Computed values

When BaAl₂Te₂Se₂ (Cccm, orthorhombic) is calculated with r2SCAN, the magnetization M is 0.0 μB/atom.
We ran r2SCAN on Mg₄Zn₃Sn (P4/mmm, tetragonal) and found that its hyperbolic window width is 0.00 eV and its mean interband ε″ (800–2500 nm) is 36.
When MgMnSbO6 (P-31c) is calculated with r2SCAN+U, the site-projected magnetic moment of Mn is 2.58 μB and the site-projected magnetic moment of O is -0.15 μB.
When Ba₅Ga₄Te₄S₇ (Imm2, orthorhombic) is calculated with r2SCAN+rVV10 shifted to the HSE06 gap, the refractive index along the a axis at 589 nm is 2.87, the RI at 589 nm (along b) is 2.62 and the refractive index along the c axis at 589 nm is 2.49.
We ran r2SCAN on the (31-1) facet of Fe₈Si (C2/m, monoclinic) and found that its surface energy σ is 2.4 J m⁻².
When SrPbCu4O4 (P-1) is calculated with r2SCAN+U, the formation energy from the elements is -1.2 eV atom⁻¹.
When S substituting for O in Y2BiO2 (I4/mmm) (1 in 10) is calculated with r2SCAN, the length of lattice vector a is 3.935 Å, the cell parameter along the c axis is 13.60 Å, the ⟨d_NN⟩ (dopant site, 4-fold coordination) is 2.506 Å and the lattice volume change on a per-atom basis is 4.324 %.
We ran r2SCAN on Ta₂Ru₂Al (P4/mbm, tetragonal) and found that its mean atomic volume is 16 Å³ per atom.
We ran r2SCAN with HSE06 band edges on a missing P atom in HgP₂ (Pna2₁, orthorhombic) (site 4a at 0.01 0.73 0.15) (remark: further charges may be stable) and found that its ZPL of the conduction-band-to-defect transition (initial charge state 0) is 1.05 eV, its structural relaxation energy after a defect of charge 0 captures an electron is 0.21 eV, its ⟨ħω⟩ (e⁻ capture, initial q = 0) is 22 meV, its HR factor S, lower limit (e⁻ capture, charge state 0) is 9.2, its classical electron capture barrier for charge state 0 is 0.87 eV and its emission peak energy for radiative electron capture in charge state 0 is 0.85 eV.
We ran optB88-vdW on MoNiAl₂ (P4/mmm, tetragonal) and found that its formation energy from the elements is -0.3 eV atom⁻¹.
We ran r2SCAN on FeCuN (P4/nmm, tetragonal) (at 12 GPa) and found that its mean atomic volume is 10 Å³ per atom.
We ran r2SCAN on KNbSe2 (P63/mmc) and found that its E_hull is 28 meV atom⁻¹, its cohesive energy is 4.27 eV atom⁻¹ and its ρ is 5.25 g cm⁻³.
When Y₆Si₂Bi (Immm, orthorhombic) is calculated with r2SCAN, the density of states at the Fermi level with spin-orbit coupling is 0.57 per eV per atom.
We ran r2SCAN on La₅NiPb₃ (P6₃/mcm, hexagonal) and found that its ω_p is 1.59 eV, its rms band velocity at the Fermi level is 1.99 ×10⁵ m/s, its bulk resistivity × electron mean free path is 44.3 ×10⁻¹⁶ Ω m², its minimum plasma energy ħω_p is 1.24 eV, its ω_p,max is 2.12 eV and its ρλ product along the best axis is 27.0 ×10⁻¹⁶ Ω m².
We ran r2SCAN on CoNb₃Se₆ (P6₃22, hexagonal) and found that its ρ is 6.74 g cm⁻³, its energy relative to the most stable decomposition products is 2 meV atom⁻¹, its cohesive energy is 4.85 eV atom⁻¹ and its electronic DOS g(E_F) is 0.39 per eV per atom.
We ran r2SCAN+U on Ba3MnRu2O9 (P-3m1) and found that its logarithmic volume derivative of the magnetic moment is 0.42 and its bulk modulus is 144 GPa.
When the 99Ru Mössbauer spectrum of La2MgRuC (P4/mmm) is calculated with r2SCAN, the Ru IS vs. Ru metal is -0.04 mm/s, the quadrupolar coupling constant at the Ru nucleus is -1.92 mm/s, the ruthenium electric field gradient (V_zz) is -24.8 ×10²¹ V/m² and the electric field gradient asymmetry η at the ruthenium nucleus is 0.00.
We ran r2SCAN with HSE06 band edges on a Mg substitutional on Na in K₅Na₃Mo₄O₁₆ (P1, triclinic) (site 1a at 0.7 0.36 0.08) (remark: further charges may be stable) and found that its unpaired electron count at charge +1 is 0.00 and its unpaired electron count at charge 0 is 1.
We ran r2SCAN on Y₆Zn₂₃C (Fm-3m, cubic) and found that its ω_p is 3.60 eV, its rms band velocity at the Fermi level is 5.08 ×10⁵ m/s and its bulk resistivity × electron mean free path is 21.4 ×10⁻¹⁶ Ω m².
When MgCdTe2 (Pmn21) is calculated with r2SCAN, the lattice dilation term of the bandgap temperature coefficient at 300 K is -0.09 meV/K, the thermal-expansion term of the zero-point band-gap renormalisation is -16 meV and the lattice-expansion term of the band-gap renormalisation at 300 K is -33 meV.
We ran PET-OMat-S (machine-learned potential) on a neutral missing As atom (next to 2 B and 2 Ga) in InGa₄BAs₆ (P-4m2, tetragonal) (24-atom cell, from the pure elements) and found that its E_form is 2.9 eV.
When Ba₂YWO₆ (P4₂/m, tetragonal) is calculated with r2SCAN+U, the E_hull is 0.0 meV atom⁻¹ and the ρ is 7.15 g cm⁻³.
When Zr₂TiTaS₈ (P-3m1, trigonal) is calculated with rev-vdW-DF2, the mean atomic volume is 21 Å³ per atom.
When angelellite (Fe4O3(AsO4)2) (P-1) (transition: Néel) is calculated with HSE06 fit to orders, the MFA antiferromagnetic ordering temperature T_N by total-energy mapping with the HSE06 hybrid functional is 688 K, the paramagnetic Curie temperature θ_p by energy-mapping analysis with HSE06 is -535 K, the magnon bandwidth W from a fit to HSE06 energies of magnetic configurations is 60 meV and the magnon speed from a fit to HSE06 energies of magnetic configurations is 9.5 km/s.
We ran r2SCAN on Ti₂NbMn₂ (Cmcm, orthorhombic) and found that its mean atoms-in-molecules (AIM) charge on Ti is 0.95 e, its mean atoms-in-molecules (AIM) charge on Nb is 0.35 e and its mean atoms-in-molecules (AIM) charge on Mn is -1.12 e.
When Fe₂TeSeS₂ (Pm, monoclinic) (at 8 GPa) is calculated with LAK, the DOS near E_F (about ±0.2 eV) is 0.074 states/eV per atom.
We ran r2SCAN+rVV10 on Ba4N (P-1) and found that its mean atomic volume is 48 Å³ per atom.
When CdZnTe₂ (Pmm2, orthorhombic) (+2% biaxial strain in the (001) plane) is calculated with HSE06 (remark: without LO-TO splitting), the maximum zone-center phonon frequency (no LO-TO splitting) is 182 cm^-1.
We ran r2SCAN with the coupling to phonons on LiCuBe6Al (I41md) and found that its r2SCAN Sommerfeld coefficient is 6.79 mJ/(mol K²).
When GdAtCl2 (C2/m) is calculated with r2SCAN+rVV10 shifted to the HSE06 gap, the lowest photon energy with direct absorption coefficient α_dir ≥ 1 μm⁻¹ is 4.12 eV, the calculated energy difference ΔE (absorption onset minus band gap) is 0.28 eV, the lowest photon energy with direct absorption coefficient α_dir ≥ 10 μm⁻¹ is 5.03 eV, the α at 589 nm (direct transitions only) is 0.00 per μm and the η_max of an ideal 0.5 μm thick solar cell (direct transitions only) is 0.0 %.
We ran PBEsol on Mg₁₅Rh₃Cu₂Hg (C2/m, monoclinic) and found that its DOS near E_F (about ±0.4 eV) is 0.424 states/eV per atom and its mixing energy relative to Mg₅RhCu and Mg₅RhHg in the P4/mmm structure is 2.022 meV atom⁻¹.
We ran r2SCAN on Rb₂PbTe₂ (Ibam, orthorhombic) (remark: doubtful) and found that its m_e* is 0.93 mₑ.